Calculated properties

tetragonal RhKRb$_2$F$_6$ (space group I4/m) / r2SCAN / energy above the convex hull: 0.0 meV per atom / cohesive energy (E$_{coh}$): 3.94 eV per atom / ρ$_{calc}$: 4.04 g/cm3 [observed: RhKRb2F6 (elpasolite, Fm-3m): density = 4.01 g/cm³ (powder)]
Cs2RbTl3I6 (space group C2/m) / r²SCAN+rVV10 / energy above the convex hull: 37 meV per atom / cohesive energy (E$_{coh}$): 2.72 eV per atom / ρ$_{calc}$: 5.01 g/cm3 / heat of formation with spin-orbit effects included: -1.161 eV per atom